Within DFT-r2SCAN, Pt3Ni3GeSi2 in I-4m2 (P = 8 GPa) is found to have a computed bandgap energy of 0.00 eV.
Within GAM, TiNi5Cu2 in I4/mmm ((001)-plane biaxial strain: -1.6%) is found to have a cell volume per atom of 11.7 Å³ per atom.
Within r2SCAN+rVV10, Rb4LaCe3S8 in R-3m (temp. 600 K) is found to have a frequency ω at which the normalized cumulative κL of 100 nm grains reaches 50% of 54 1/cm and a frequency ω at which the normalized cumulative κL of 100 nm grains reaches 90% of 110 1/cm.
Within DFT-r2SCAN, LaNi2 in P6/mmm is found to have a formation energy per atom of -0.26 eV/atom. Experiment gives LaNi2 (phase not stated) a formation enthalpy of -59.9 kJ/mol.
Within r2SCAN+U, InGeWO6 in P42nm is found to have a n(In 5s) per atom summed over filled states of 0.5, a centre of gravity of the occupied In 5s states with respect to the top of the valence band of -6.15 eV, a n(In 5p) per atom summed over filled states of 0.7, a centre of gravity of the occupied In 5p states with respect to the top of the valence band of -4.69 eV, a n(Ge 4s) per atom summed over filled states of 0.6 and a centre of gravity of the occupied Ge 4s states with respect to the top of the valence band of -8.64 eV.
Mn(OH)Cl in Pnma was studied in r2SCAN+U+rVV10, where its bulk/shear modulus ratio equals 2.49, its longitudinal sound velocity vL equals 4.43 km/s, its transverse sound velocity equals 2.27 km/s, its average acoustic velocity equals 2.54 km/s, its Debye temperature (ΘD) equals 313 K and its minimum lattice thermal conductivity κ_min equals 0.86 W/(m K).
A (10-2)-oriented surface of HfZrO in P21/c was studied in DFT-r2SCAN, where its surface energy γ equals 1.91 J/m^2.
Mn2GeTaSe6 in Pm was studied in r2SCAN+rVV10, where its formation energy per atom equals -0.71 eV/atom.